| formula | symmetry | method | result |
|---|---|---|---|
| Bi2CaO4 | R3m | r2SCAN shifted to the HSE06 gap with spin–orbit coupling | theoretical excess of the optical onset over the energy gap 0.49 eV; direct absorption edge (α = 10 μm⁻¹) 2.95 eV; direct-transition absorption coefficient α(589 nm) 0.00 per μm; theoretical maximum power conversion efficiency of a 0.5 μm thick solar cell from direct absorption 9.7 % |
| Cu2Ga9Sc3 | Immm | DFT-r2SCAN | R(450 nm) 58 %; R(550 nm) 61 %; R(633 nm) 61 %; R(650 nm) 61 % |